First-principles data

Cu2CdSiSe4 (I-4); r2SCAN; mean atomic volume: 22.5 A^3/atom
niobium oxide phosphate (P2/m); HSE06; calculated band-gap energy: 3.19 eV
diamond (carbon), [001] axis strained uniaxially by -0.8%; PBE; lowest optical-branch frequency at the BZ center (negative for an imaginary mode): 1307 cm-1
Ir2YSi2 (I4/mmm); PBEsol; electron-phonon resistivity at 300 K: 17.5 μΩ·cm
bismuth sulfide iodide (P3m1); r2SCAN+rVV10; density: 6.23 g/cc; energy above the convex hull of competing phases: 43 meV/atom; atomization energy per atom: 2.82 eV atom⁻¹ [experimental value: BiSI (Pnma): density = 6.87 g/cm³ (298 K, X-ray)]
K2SrO4 (Ibam); r2SCAN; net magnetization: 0.00 Bohr magnetons per atom
NiCuBe2 (Fm-3m); PBE; mean atomic volume: 9.3 A^3/atom
InAl2N3 (I-4m2); PBE; mean atomic volume: 12.2 A^3/atom
AgPdH2 (R-3m); PBEsol; net magnetization: 0.00 Bohr magnetons per atom
Mn3B2TiO8 (Pmc21); r2SCAN; net magnetization: 0.36 Bohr magnetons per atom
Sr3O5 (Imm2); r2SCAN; net magnetization: 0.00 Bohr magnetons per atom
NbTa2N3 (P-6); MACE-MPA-0 (machine-learned potential); lowest optical-branch frequency at the BZ center (negative for an imaginary mode): 80.83 cm-1
antifluorite Rb2Te (Fm-3m), -3% uniaxial strain along [001]; TASK; calculated band-gap energy: 4.40 eV [experimental value: unstrained Rb2Te (phase not stated): band gap = 3.3 eV]
KPtScTe4 (P3m1); rev-vdW-DF2; mean atomic volume: 28.9 A^3/atom
vanadium monosulfide (Cmcm); r2SCAN; largest local moment: 2.23 μ_B; magnetic polarization J: 0.00 T; energy of the lowest non-ferromagnetic order relative to the ferromagnetic state: -344 meV per magnetic atom
Ca4Bi3Sb (Pm-3m), wavelength: 550, thickness: 10; r2SCAN, for the best-conducting or the mean polarisation; E_pl of the lowest plasmon mode (best-conducting or average polarization): 2.17 eV
W3NbSe8 (Pmm2), neutral Nb on the W site (Nb_W) (site 1 of 3), cell size N_atoms = 24; r2SCAN+D3(BJ); density of electronic states g(E) within roughly 0.4 eV on either side of the Fermi level: 0.320 states/eV per atom
MnSb2S4 (P21/m); r2SCAN+rVV10; density: 4.41 g/cc; atomization energy per atom: 3.51 eV atom⁻¹ [experimental value: MnSb2S4 (Pnma): density = 4.512 g/cm³ (single crystal, 295 K, X-ray density, single-crystal X-ray diffraction)]
Rb2PbGeBr6 (Pc); r2SCAN; mean atomic volume: 36.4 A^3/atom
Al2Ba3Si2 (Immm); r2SCAN; electrical resistivity of a square nanowire 8 nm wide at 300 K (r2SCAN): 53.2 μΩ·cm
CoYPH (P4/nmm); r2SCAN; density: 5.72 g/cc; atomization energy per atom: 4.66 eV atom⁻¹; total DOS at the Fermi energy: 0.37 per eV per atom
NaK3H4 (Pm-3m); r2SCAN (remark: doubtful: the cell and its end members may not have kept one structure); ΔH_mix relative to NaH (Fm-3m) and KH (Fm-3m): 37.50 meV/atom
Pd4Ni2Ge3 (Amm2); r2SCAN (remark: doubtful: the k-mesh, or the interpolation on it, may be too coarse); density of electronic states g(E) within roughly 0.4 eV on either side of the Fermi level: 0.294 states/eV per atom
YNbC2 (P63/mmc); r2SCAN; density: 6.34 g/cc; atomization energy per atom: 6.94 eV atom⁻¹; total DOS at the Fermi energy: 0.31 per eV per atom